Within r2SCAN meta-GGA, Dy3BiGe3S12 [Cc] is found to have a ΔH_f of -1.18 eV per atom.

HoIn3 [Pm-3m] was studied in r2SCAN meta-GGA, where its ΔH_f equals -0.52 eV per atom.

Mn2OBr2 [I-4m2] was studied in r2SCAN+U, where its ΔH_f equals -1.45 eV per atom.

Cs2Hg3Se4 [C222] was studied in r2SCAN+rVV10, where its ΔH_f equals -0.68 eV per atom.

Ba3AlSnF5 [R-3m] was studied in r2SCAN meta-GGA, where its ΔH_f equals -3.19 eV per atom.

Within r2SCAN meta-GGA, CuFeO2F [Pnma] is found to have a ΔH_f of -1.46 eV per atom.

Within r2SCAN meta-GGA, LaFeH3 [Pm-3m] is found to have a ΔH_f of -0.37 eV per atom.

Within r2SCAN+rVV10, Ti6HCl12 [R-3] is found to have a ΔH_f of -1.79 eV per atom.

Pb4SeBr6 [Imm2] was studied in r2SCAN+rVV10, where its ΔH_f equals -0.96 eV per atom.

RbPbI3 [Pnma] was studied in r2SCAN+rVV10, where its ΔH_f equals -1.15 eV per atom.

K4TiS4 [P-43m] was studied in DFT (PBE), where its ΔH_f equals -1.27 eV per atom.

NiAc2TcO6 [P21/c] was studied in r2SCAN+U, where its ΔH_f equals -2.76 eV per atom.

TiCoB3 [Imma] was studied in r2SCAN meta-GGA, where its ΔH_f equals -0.74 eV per atom.

Within r2SCAN meta-GGA, BaZn4 [I4/mmm] is found to have a ΔH_f of -0.19 eV per atom.

Within r2SCAN+U, FeTi2O5 [P1] is found to have a ΔH_f of -2.82 eV per atom.

Within r2SCAN meta-GGA, Li2As [Fm-3m] is found to have a ΔH_f of -0.51 eV per atom.